DFT results

Measurements on ZnGeAs2 (I-42d) find a thermal conductivity of 0.11 W/(cm K) (300 K). DFT-r2SCAN gives chalcopyrite ZnGeAs2 (space group I-42d) (absolute temperature 300 K) a κ_lat of 20 W/(m K), an isotopically pure lattice thermal conductivity of 20 W/(m K), a κL at 100 nm grain size of 7.9 W/(m K), a lattice heat diffusivity of 11 mm²/s, a constant-volume volumetric heat capacity ρc_v of 1.72 MJ/(m³ K) and an anharmonic linewidth/frequency (heat-capacity-weighted, %) of 0.69.